[AMSET without the carriers' screening of phonons (r2SCAN's bands fitted to HSE06's, with spin-orbit coupling)] magnesium antimonate (P4_2/mnm): relative contribution of polar optical phonons to electron scattering in the pure crystal at 900 K = 97 %, n-type power factor anisotropy at 900 K (AMSET, best-axis peak over worst-axis value at the same doping) = 1.1, peak n-type thermoelectric power factor S²σ at 900 K along the most favorable axis, from AMSET = 2.8 μW/(cm K²), electrical conductivity σ calculated with AMSET for 10¹⁹ cm⁻³ electron doping at 900 K = 24 S/cm, AMSET-calculated mobility at 900 K for an electron concentration of 10¹⁹ cm⁻³ = 15 cm²/Vs